## tetragonal W3MoO12 (#75)
PET-OMAD-S (machine-learned potential) results
conventional cell volume: 218.1 Å³
number of formula units Z: 1

## monoclinic W3Se4STe (#8)
rev-vdW-DF2 results
conventional cell volume (18 atoms): 379.2 Å³